We ran r2SCAN on Cu4Pd2Y3 [#12] and found that its palladium electric field gradient (V_zz) is 7.80 ×10²¹ V/m², its asymmetry parameter of the electric field gradient at Pd is 0.64, its magnitude of the Pd quadrupole coupling constant is 124 MHz and its highest nuclear quadrupole resonance frequency of palladium is 35.0 MHz. We ran r2SCAN on Ni5CuB2 [Immm] and found that its copper electric field gradient (V_zz) is 2.83 ×10²¹ V/m², its asymmetry parameter of the electric field gradient at Cu is 0.79, its magnitude of the Cu quadrupole coupling constant is 15.0 MHz, its highest nuclear quadrupole resonance frequency of copper is 8.26 MHz, its boron electric field gradient (V_zz) is 0.15 ×10²¹ V/m² and its asymmetry parameter of the electric field gradient at B is 0.86. We ran r2SCAN+rVV10 on GaCs3S3 [#12] and found that its gallium electric field gradient (V_zz) is 6.05 ×10²¹ V/m², its asymmetry parameter of the electric field gradient at Ga is 0.52, its magnitude of the Ga quadrupole coupling constant is 25.0 MHz and its highest nuclear quadrupole resonance frequency of gallium is 13.1 MHz. We ran r2SCAN on Mn2P2S7 [#5] and found that its manganese electric field gradient (V_zz) is 2.78 ×10²¹ V/m², its asymmetry parameter of the electric field gradient at Mn is 0.86, its magnitude of the Mn quadrupole coupling constant is 22.2 MHz, its highest nuclear quadrupole resonance frequency of manganese is 6.01 MHz, its phosphorus electric field gradient (V_zz) is -3.04 ×10²¹ V/m² and its asymmetry parameter of the electric field gradient at P is 0.81.